Simulation summary

According to PET-MAD-S 1.6 (machine-learned potential), Sn3Ba8GeP8 (No. 1) has a unit-cell volume of 629.4 Å³, a number of formula units Z of 1 and a volume per atom of 31.47 Å³.
At the PBE+U level, V3YSr2O9 (No. 1) shows a unit-cell volume (15 atoms) of 182.4 Å³ and a volume per atom of 12.16 Å³.
According to MACE-MPA-0 (machine-learned potential), GaAlN2 (No. 160) has a unit-cell volume (hexagonal axes) of 133.9 Å³ and a number of formula units Z of 3.
At the DFT (r2SCAN) level, W3P (No. 223) shows a unit-cell volume of 117.2 Å³, a number of atoms in the cell of 8 and a volume per atom of 14.65 Å³.
At the DFT-PBEsol level, VZnAgS3O (No. 1) shows a unit-cell volume of 146.1 Å³ and a number of atoms in the cell of 7.
According to hybrid DFT (HSE06), Mg4STe3 (No. 160) has a unit-cell volume (hexagonal axes) of 738.0 Å³, a number of formula units Z of 3 and a volume per atom of 30.75 Å³.
According to r2SCAN+rVV10, Cd2Zn2TeSe3 (C2) has a unit-cell volume of 426.4 Å³ and a number of formula units Z of 2.
At the DFT (r2SCAN) level, MgRb2GeTe4 (No. 121) shows a unit-cell volume of 574.3 Å³ and a number of formula units Z of 2.
According to rev-vdW-DF2, KCuSe2 (Pmmm) has a unit-cell volume of 107.8 Å³, a number of atoms in the cell of 4 and a volume per atom of 26.94 Å³.
At the r2SCAN+rVV10 level, C8H14N2O9 (No. 4) shows a unit-cell volume (Z = 2) of 535.9 Å³.
At the r2SCAN+U+rVV10 level, CsMn4Cl9 (I41/a) shows a unit-cell volume (56 atoms) of 1383 Å³.
According to PET-OMAD-S (machine-learned potential), ordered AlP0.5As0.5 (No. 115) has a unit-cell volume (4 atoms) of 86.51 Å³ and a volume per atom of 21.63 Å³.